Computed values

* tetragonal lead(II) tellurite, (100)-oriented surface, terminated by O over O and Pb2Te2, from the bulk band edges: DFT (r2SCAN) surface ionisation energy 5.83 eV